First-principles data

The (1 0 -3) surface of hafnium triselenide (HfSe3) [P2_1/m] was studied in r2SCAN+rVV10, where its surface energy γ equals 0.33 J/m2. Within SG4, hexagonal zinc metatitanate (-1.2% equibiaxial strain in (0001)) is found to have a static ε_r of 24.0. As measured, unstrained ZnTiO3 (R-3) has a static permittivity of 19 (microwave dielectric resonator). Within DFT-r2SCAN, HfZn3 [Cmcm] is found to have a real part ε_1 of the complex permittivity for 633 nm light of -0.47 and an Im(ε) at 633 nm of 21. Within r2SCAN+U, the Va_O⁰ defect in vanadium dioxide(M2) [C2/m] (4i, frac. coords. 0.1 0 0.8, μ_O at the O-rich limit) is found to have a change in net magnetic moment of 2 μB. Within DFT-HSE06, SrHAt [P4/nmm] is found to have a calculated lowest direct bandgap of 3.88 eV, a calculated band-gap energy (incl. SOC) of 2.93 eV and a calculated minimum vertical band gap in the presence of SOC of 3.18 eV. W3TaS8 [P-6m2] was studied in SG4, where its calculated energy gap equals 0.00 eV. Within DFT-r2SCAN, Ni5Ir3 [Cmmm] is found to have a modulus of rigidity of 120 GPa and a Young's modulus of elasticity of 312 GPa. Within DFT-r2SCAN, Na2BiScO4 [P2/m] is found to have a calculated lowest direct bandgap of 2.75 eV and a calculated band-gap energy (incl. SOC) of 2.26 eV.